{"compound": "La3PdInS7", "space_group": "#173", "system": "double counting: following, bands: pbesol, kelvin: 600", "method": "PBEsol+DMFT at 600 K", "proportion of states on the magnetic ions at that gap's poorer edge [%]": 0.00}